Sn2RuSe6 (space group C2/m) by r2SCAN+rVV10 → unit-cell volume 423.0 Å³, number of formula units Z 2, volume per atom 23.50 Å³
La-Ga compound LaGa₃ (space group C2/m) by r2SCAN+D4 → unit cell volume 340.1 Å³, number of atoms in the cell 16